| Crystal | Space group | Theory | Threshold energy for direct absorption of 1 per micrometer [eV] | Calculated optical absorption onset relative to Eg [eV] | Threshold energy for direct absorption of 10 per micrometer [eV] | α at 589 nm (direct transitions only) [per μm] | Theoretical maximum power conversion efficiency of a 0.5 μm thick solar cell from direct absorption [%] |
|---|---|---|---|---|---|---|---|
| LaScO2S | P4mm | r2SCAN shifted to the HSE06 gap | 4.77 | 0.41 | 5.22 | 0.00 | 0.0 |
| AcI2Cl | No. 63 | r2SCAN+rVV10 shifted to the HSE06 gap | 4.43 | 0.38 | 4.78 | 0.00 | 0.0 |
| Y2Mo3O12 | P-421m | r2SCAN shifted to the HSE06 gap | 5.22 | 0.19 | 5.57 | 0.00 | 0.0 |
| C16H18N2O3 | No. 4 | r2SCAN+rVV10 shifted to the HSE06 gap | 4.33 | 0.06 | 4.44 | 0.00 | 0.0 |
| MgF2 | Pbcn | r2SCAN shifted to the HSE06 gap | 9.70 | 0.04 | 10.24 | 0.00 | 0.0 |
| PaAc3P2N8 | No. 164 | r2SCAN shifted to the HSE06 gap | 3.29 | 0.26 | 3.72 | 0.00 | 1.9 |
| ordered KSr0.5Ca0.5F3 | No. 14 | r2SCAN shifted to the HSE06 gap | 8.75 | 0.04 | 9.41 | 0.00 | 0.0 |
| UY3O7 | No. 63 | r2SCAN+U shifted to the HSE06 gap | 3.88 | 0.35 | 5.41 | 0.00 | 0.3 |
| SnBF5 | No. 9 | r2SCAN+rVV10 shifted to the HSE06 gap | 6.10 | 0.24 | 6.16 | 0.00 | 0.0 |
| GaBiF6 | No. 148 | r2SCAN shifted to the HSE06 gap | 6.68 | 0.24 | 6.91 | 0.00 | 0.0 |
| NaLiCaCl4 | Imma | r2SCAN+rVV10 shifted to the HSE06 gap | 7.12 | 0.22 | 7.69 | 0.00 | 0.0 |
| Na3I2Br | No. 71 | r2SCAN+rVV10 shifted to the HSE06 gap | 4.86 | 0.17 | 5.81 | 0.00 | 0.0 |